Calculated properties

Formula; Space group; Functional; Density of states effective mass for electrons [m0]; Nc at 300 K [cm^-3]; Energy separation between the two lowest conduction bands [eV]; Valence-band hole effective mass [m0]; DOS effective mass m*_DOS (holes) [m0]; Valence band effective density of states Nv at 300 K [cm^-3]
ZrTiO4 (zirconium titanate); P2_12_12; r2SCAN; 5.1; 2.9e+20; 0.06; 3.1; 4.7; 2.6e+20